First-principles data

Formula	Symmetry	Case	Method	Result
LiSmGe	P-62m	holes	HSE06	S (300 K, doping 1e+20 cm⁻³) 93 μV K⁻¹; S (300 K, doping 1e+21 cm⁻³) 40 μV K⁻¹
Ba3WO6	Fm-3m	electrons	r2SCAN + SOC	S (300 K, doping 1e+18 cm⁻³) -565 μV K⁻¹; S (300 K, doping 1e+19 cm⁻³) -368 μV K⁻¹; S (300 K, doping 1e+20 cm⁻³) -181 μV K⁻¹; S (300 K, doping 1e+21 cm⁻³) -54 μV K⁻¹
CaHfO3 (calcium hafnium oxide)	#148	conduction-band electrons	r2SCAN + SOC	S (300 K, doping 1e+18 cm⁻³) -459 μV K⁻¹; S (300 K, doping 1e+19 cm⁻³) -274 μV K⁻¹; S (300 K, doping 1e+20 cm⁻³) -173 μV K⁻¹; S (300 K, doping 1e+21 cm⁻³) -137 μV K⁻¹
rock-salt ScP	Fm-3m	holes	HSE06 + SOC	S (300 K, doping 1e+18 cm⁻³) -5 μV K⁻¹; S (300 K, doping 1e+19 cm⁻³) -5 μV K⁻¹; S (300 K, doping 1e+20 cm⁻³) -4 μV K⁻¹; S (300 K, doping 1e+21 cm⁻³) 2 μV K⁻¹